Task: estimate the r²SCAN+rVV10 result for AgCs2S4V [Fddd].
Answer: S quadrupolar coupling magnitude 6.49 MHz and highest S NQR frequency 3.68 MHz

Q: What does PET-OMat-S (machine-learned potential) give for HfTiNi2Ge4 [P4mm]?
A: The lowest zone-center optical phonon frequency (negative if imaginary) is 89.26 cm-1.